Simulation summary

According to r²SCAN+rVV10, HfIr₃(100) deposited on hexagonal BN(0001) (remark: this method failed a lab check: work of separation) has an ideal work of separation (W_sep) of 0.68 J m-2.